DFT results

| Formula | Space group | Method | Result |
|---|---|---|---|
| Y$_{2}$Ni$_{2}$Al$_{3}$ | C2/m | r²SCAN | second-order elastic constant C$_{11}$ 134 GPa; second-order elastic constant C$_{12}$ 76.2 GPa; second-order elastic constant C$_{13}$ 57.0 GPa; second-order elastic constant C$_{22}$ 170 GPa; second-order elastic constant C$_{23}$ 75.0 GPa; second-order elastic constant C$_{33}$ 172 GPa |
| Ca$_{2}$Rh$_{4}$GaSn$_{3}$ | P$\bar{4}$m2 | r²SCAN | second-order elastic constant C$_{11}$ 132 GPa; second-order elastic constant C$_{12}$ 80.1 GPa; second-order elastic constant C$_{13}$ 102 GPa; second-order elastic constant C$_{33}$ 143 GPa; second-order elastic constant C$_{44}$ 24.8 GPa; second-order elastic constant C$_{66}$ 36.2 GPa |
| ordered Ge$_{0.3125}$Si$_{0.6875}$ | P1 | r²SCAN | second-order elastic constant C$_{44}$ 61.9 GPa; second-order elastic constant C$_{55}$ 68.5 GPa; second-order elastic constant C$_{66}$ 59.7 GPa; second-order elastic constant C$_{14}$ -1.8 GPa; second-order elastic constant C$_{15}$ -2.6 GPa; second-order elastic constant C$_{16}$ -13.1 GPa |
| KAg$_{3}$Se$_{2}$ | C2/m | r²SCAN | second-order elastic constant C$_{44}$ 12.1 GPa; second-order elastic constant C$_{55}$ 9.5 GPa; second-order elastic constant C$_{66}$ 10.3 GPa; second-order elastic constant C$_{15}$ -0.7 GPa; second-order elastic constant C$_{25}$ 3.0 GPa; second-order elastic constant C$_{35}$ 3.0 GPa |
| C$_{4}$H$_{12}$CaO$_{10}$ | P$\bar{1}$ | r2SCAN+rVV10 | second-order elastic constant C$_{44}$ 12.2 GPa; second-order elastic constant C$_{55}$ 20.6 GPa; second-order elastic constant C$_{66}$ 6.5 GPa; second-order elastic constant C$_{14}$ -0.5 GPa; second-order elastic constant C$_{15}$ 13.6 GPa; second-order elastic constant C$_{16}$ -2.1 GPa |
| PdPS | Pbcn | r2SCAN+rVV10 | second-order elastic constant C$_{44}$ 76.8 GPa; second-order elastic constant C$_{55}$ 6.2 GPa; second-order elastic constant C$_{66}$ 10.2 GPa |
| Ba$_{6}$Te$_{5}$Se | C2/m | r2SCAN+rVV10 | second-order elastic constant C$_{11}$ 57.9 GPa; second-order elastic constant C$_{12}$ 17.4 GPa; second-order elastic constant C$_{13}$ 25.2 GPa; second-order elastic constant C$_{22}$ 57.8 GPa; second-order elastic constant C$_{23}$ 25.1 GPa; second-order elastic constant C$_{33}$ 50.1 GPa |
| CaLaAgSe$_{3}$ | Cmcm | r2SCAN+rVV10 | second-order elastic constant C$_{44}$ 2.2 GPa; second-order elastic constant C$_{55}$ 23.7 GPa; second-order elastic constant C$_{66}$ 27.0 GPa |
| Ir$_{2}$Ga$_{9}$ | P2$_{1}$/c | r²SCAN | second-order elastic constant C$_{44}$ 77.6 GPa; second-order elastic constant C$_{55}$ 48.9 GPa; second-order elastic constant C$_{66}$ 70.4 GPa; second-order elastic constant C$_{15}$ -27.5 GPa; second-order elastic constant C$_{25}$ 1.9 GPa; second-order elastic constant C$_{35}$ -13.0 GPa |
| Hf$_{2}$IrGa | P2$_{1}$/m | r²SCAN | second-order elastic constant C$_{46}$ -2.4 GPa |
| CuScSe$_{2}$ | C2/m | r²SCAN | second-order elastic constant C$_{44}$ 31.2 GPa; second-order elastic constant C$_{55}$ 31.9 GPa; second-order elastic constant C$_{66}$ 35.9 GPa; second-order elastic constant C$_{15}$ 6.5 GPa; second-order elastic constant C$_{25}$ -5.0 GPa; second-order elastic constant C$_{35}$ -3.2 GPa |
| SrMg$_{2}$Pd$_{2}$Sn$_{2}$ | R$\bar{3}$m | r²SCAN | second-order elastic constant C$_{11}$ 127 GPa; second-order elastic constant C$_{12}$ 53.5 GPa; second-order elastic constant C$_{13}$ 29.2 GPa; second-order elastic constant C$_{33}$ 81.5 GPa; second-order elastic constant C$_{44}$ 24.8 GPa; second-order elastic constant C$_{14}$ 19.6 GPa |
| Ca$_{3}$Ni$_{3}$Zn | Cmcm | r²SCAN | second-order elastic constant C$_{44}$ 28.7 GPa; second-order elastic constant C$_{55}$ 32.0 GPa; second-order elastic constant C$_{66}$ 30.6 GPa |
| K5AuO2Se | P4/mmm | r2SCAN+rVV10 | second-order elastic constant C$_{11}$ 54.4 GPa; second-order elastic constant C$_{12}$ 8.3 GPa; second-order elastic constant C$_{13}$ 15.7 GPa; second-order elastic constant C$_{33}$ 77.4 GPa; second-order elastic constant C$_{44}$ 8.2 GPa; second-order elastic constant C$_{66}$ 9.5 GPa |
| Ti$_{2}$FeB$_{2}$ | Cmmm | r²SCAN | second-order elastic constant C$_{44}$ 119 GPa; second-order elastic constant C$_{55}$ 204 GPa; second-order elastic constant C$_{66}$ 125 GPa |
| Sr$_{2}$GaSnBi | Pmmn | r2SCAN+rVV10 | second-order elastic constant C$_{11}$ 71.7 GPa; second-order elastic constant C$_{12}$ 24.7 GPa; second-order elastic constant C$_{13}$ 20.8 GPa; second-order elastic constant C$_{22}$ 52.7 GPa; second-order elastic constant C$_{23}$ 23.0 GPa; second-order elastic constant C$_{33}$ 60.9 GPa |
| Hf$_{3}$Mn$_{2}$Si$_{3}$ | Cmcm | r²SCAN | second-order elastic constant C$_{11}$ 183 GPa; second-order elastic constant C$_{12}$ 105 GPa; second-order elastic constant C$_{13}$ 80.2 GPa; second-order elastic constant C$_{22}$ 216 GPa; second-order elastic constant C$_{23}$ 85.2 GPa; second-order elastic constant C$_{33}$ 303 GPa |
| AlCrF$_{6}$ | R$\bar{3}$ | r2SCAN+U | second-order elastic constant C$_{15}$ -8.8 GPa |
| SrSnS$_{3}$ | R$\bar{3}$ | r2SCAN+rVV10 | second-order elastic constant C$_{11}$ 98.6 GPa; second-order elastic constant C$_{12}$ 59.4 GPa; second-order elastic constant C$_{13}$ 37.7 GPa; second-order elastic constant C$_{33}$ 76.2 GPa; second-order elastic constant C$_{44}$ 21.9 GPa; second-order elastic constant C$_{14}$ -0.6 GPa |
| C$_{16}$H$_{10}$ClN$_{3}$O$_{2}$Zn | P2$_{1}$/m | r2SCAN+rVV10 | second-order elastic constant C$_{44}$ 4.2 GPa; second-order elastic constant C$_{55}$ 15.0 GPa; second-order elastic constant C$_{66}$ 11.4 GPa; second-order elastic constant C$_{15}$ -14.4 GPa; second-order elastic constant C$_{25}$ -3.7 GPa; second-order elastic constant C$_{35}$ -0.8 GPa |
| BaTa$_{2}$N$_{4}$ | Cc | r²SCAN | second-order elastic constant C$_{11}$ 79.9 GPa; second-order elastic constant C$_{12}$ 35.7 GPa; second-order elastic constant C$_{13}$ 52.1 GPa; second-order elastic constant C$_{22}$ 44.5 GPa; second-order elastic constant C$_{23}$ 17.1 GPa; second-order elastic constant C$_{33}$ 58.1 GPa |
| BiBO$_{3}$ | Pna2$_{1}$ | r²SCAN | second-order elastic constant C$_{44}$ 21.1 GPa; second-order elastic constant C$_{55}$ 50.5 GPa; second-order elastic constant C$_{66}$ 19.2 GPa |
| SrCo(CO$_{3}$)$_{2}$ | P$\bar{1}$ | r2SCAN+U | second-order elastic constant C$_{24}$ 18.0 GPa; second-order elastic constant C$_{25}$ -13.6 GPa; second-order elastic constant C$_{26}$ 1.2 GPa; second-order elastic constant C$_{34}$ -0.2 GPa; second-order elastic constant C$_{35}$ 0.0 GPa; second-order elastic constant C$_{36}$ 0.2 GPa |
| CuAl | Pmmn | r²SCAN | second-order elastic constant C$_{11}$ 222 GPa; second-order elastic constant C$_{12}$ 81.3 GPa; second-order elastic constant C$_{13}$ 71.1 GPa; second-order elastic constant C$_{22}$ 210 GPa; second-order elastic constant C$_{23}$ 72.4 GPa; second-order elastic constant C$_{33}$ 261 GPa |